{"formula": "Ca2Au3Zn", "sg": "Pmm2", "xc": "DFT-r2SCAN", "unscreened Drude plasma frequency ħω_p [eV]": 5.71, "minimum unscreened ħω_p over polarizations [eV]": 4.84, "lowest bulk plasmon energy [eV]": 8.94, "plasmonic quality factor −ε_1/ε_2 at 633 nm": 0.78, "total solar absorptance of an opaque surface [%]": 33, "visible light transmittance of a 10 nm film [%]": 42}
{"formula": "GaNiSm", "sg": "Pnma, #62", "xc": "DFT-r2SCAN", "unscreened Drude plasma frequency ħω_p [eV]": 3.14, "minimum unscreened ħω_p over polarizations [eV]": 2.89, "lowest bulk plasmon energy [eV]": 13.98, "plasmonic quality factor −ε_1/ε_2 at 633 nm": 0.03, "total solar absorptance of an opaque surface [%]": 41, "visible light transmittance of a 10 nm film [%]": 27}
{"formula": "CaNi2In", "sg": "Pmma", "xc": "DFT-r2SCAN", "unscreened Drude plasma frequency ħω_p [eV]": 4.26, "minimum unscreened ħω_p over polarizations [eV]": 3.83, "lowest bulk plasmon energy [eV]": 11.69, "plasmonic quality factor −ε_1/ε_2 at 633 nm": 0.38, "total solar absorptance of an opaque surface [%]": 37, "visible light transmittance of a 10 nm film [%]": 30}
{"formula": "ordered Zr0.5Ti0.5N", "sg": "R-3m, #166", "xc": "DFT-r2SCAN", "unscreened Drude plasma frequency ħω_p [eV]": 7.48, "minimum unscreened ħω_p over polarizations [eV]": 7.39, "lowest bulk plasmon energy [eV]": 15.10, "plasmonic quality factor −ε_1/ε_2 at 633 nm": 3.8, "total solar absorptance of an opaque surface [%]": 20, "visible light transmittance of a 10 nm film [%]": 67}
{"formula": "Sc4GaS2", "sg": "Cmcm", "xc": "DFT-r2SCAN", "unscreened Drude plasma frequency ħω_p [eV]": 2.45, "minimum unscreened ħω_p over polarizations [eV]": 1.68, "lowest bulk plasmon energy [eV]": 16.89, "total solar absorptance of an opaque surface [%]": 50, "visible light transmittance of a 10 nm film [%]": 34, "spectral extent of optical hyperbolicity [eV]": 0.00}
{"formula": "As3Ca2GeIr4", "sg": "P-4m2, #115", "xc": "DFT-r2SCAN", "unscreened Drude plasma frequency ħω_p [eV]": 3.67, "minimum unscreened ħω_p over polarizations [eV]": 2.03, "lowest bulk plasmon energy [eV]": 19.40, "plasmonic quality factor −ε_1/ε_2 at 633 nm": 0.14, "total solar absorptance of an opaque surface [%]": 44, "visible light transmittance of a 10 nm film [%]": 35}
{"formula": "Al6Sc2Y", "sg": "P6/mmm, #191", "xc": "DFT-r2SCAN", "unscreened Drude plasma frequency ħω_p [eV]": 4.58, "minimum unscreened ħω_p over polarizations [eV]": 3.73, "lowest bulk plasmon energy [eV]": 15.04, "total solar absorptance of an opaque surface [%]": 44, "visible light transmittance of a 10 nm film [%]": 24, "spectral extent of optical hyperbolicity [eV]": 0.00}
{"formula": "Pd5Se", "sg": "Cmmm", "xc": "DFT-r2SCAN", "unscreened Drude plasma frequency ħω_p [eV]": 4.38, "minimum unscreened ħω_p over polarizations [eV]": 3.95, "plasmonic quality factor −ε_1/ε_2 at 633 nm": 0.52, "total solar absorptance of an opaque surface [%]": 33, "visible light transmittance of a 10 nm film [%]": 22, "spectral extent of optical hyperbolicity [eV]": 0.00}
{"formula": "Ga2Mn", "sg": "P4/mmm, #123", "xc": "DFT-r2SCAN", "unscreened Drude plasma frequency ħω_p [eV]": 4.11, "minimum unscreened ħω_p over polarizations [eV]": 4.01, "lowest bulk plasmon energy [eV]": 15.10, "total solar absorptance of an opaque surface [%]": 52, "visible light transmittance of a 10 nm film [%]": 27, "spectral extent of optical hyperbolicity [eV]": 0.00}
{"formula": "PrRe4Si2", "sg": "Cmmm, #65", "xc": "DFT-r2SCAN", "unscreened Drude plasma frequency ħω_p [eV]": 3.59, "minimum unscreened ħω_p over polarizations [eV]": 2.22, "lowest bulk plasmon energy [eV]": 18.41, "total solar absorptance of an opaque surface [%]": 52, "visible light transmittance of a 10 nm film [%]": 32, "spectral extent of optical hyperbolicity [eV]": 0.00}
{"formula": "LaSr4Te8Y3", "sg": "R-3m, #166", "xc": "r²SCAN+rVV10", "unscreened Drude plasma frequency ħω_p [eV]": 3.70, "minimum unscreened ħω_p over polarizations [eV]": 3.09, "lowest bulk plasmon energy [eV]": 1.59, "transparency bandwidth above the plasmon resonance [eV]": 0.00, "total solar absorptance of an opaque surface [%]": 65, "visible light transmittance of a 10 nm film [%]": 83}
{"formula": "AlRhSc", "sg": "P-62m, #189", "xc": "DFT-r2SCAN", "unscreened Drude plasma frequency ħω_p [eV]": 3.57, "minimum unscreened ħω_p over polarizations [eV]": 2.85, "lowest bulk plasmon energy [eV]": 15.04, "plasmonic quality factor −ε_1/ε_2 at 633 nm": 0.11, "total solar absorptance of an opaque surface [%]": 39, "visible light transmittance of a 10 nm film [%]": 27}